First-principles data

## Ti (space group Fm-3m)
PET-OMat-S (machine-learned potential) results
unit cell volume: 68.94 Å³
number of atoms in the cell: 4

## orthorhombic NpAs2 (neptunium diarsenide) (space group Cmce, no. 64)
PBEsol results
unit cell volume (24 atoms): 488.6 Å³